First-principles data

[r2SCAN] AuY2Ge (space group Amm2): unit cell volume = 190.0 Å³, number of formula units Z = 2
[PBEsol] CaF2-type platinum dialuminide: conventional cell volume = 204.6 Å³, number of formula units Z = 4
[PBEsol] TaMoCo3Cu (space group R3m): cell volume V (hexagonal axes) = 218.3 Å³, number of formula units Z = 3
[HSE06] ScInN2 (space group Pna21): unit-cell volume = 237.6 Å³, number of atoms in the cell = 16
[PBEsol] Zr5S4 (space group I4/m): volume of the unit cell = 358.2 Å³, number of atoms in the cell = 18
[LDA] GaAuS2 (space group I-42d): cell volume (16 atoms) = 328.7 Å³
[LDA] NbRu2In (space group Fm-3m): cell volume V = 247.5 Å³, number of atoms in the cell = 16
[MACE-MPA-0 (machine-learned potential)] CSi2 (space group P3m1): unit cell volume (Z = 4) = 152.9 Å³, volume per atom = 12.74 Å³
[optB86b-vdW] LiTaN2 (space group I41/amd): conventional cell volume (Z = 4) = 160.3 Å³
[PBEsol] Hg3Sn (space group C2/m): conventional cell volume = 201.0 Å³, number of formula units Z = 2
[r2SCAN] Zr2GeO6 (space group P2/c): volume of the conventional unit cell = 388.1 Å³, number of atoms in the cell = 36
[PET-OMat-S (machine-learned potential)] Al3Sc5 (space group I4/mmm): unit cell volume (Z = 2) = 330.9 Å³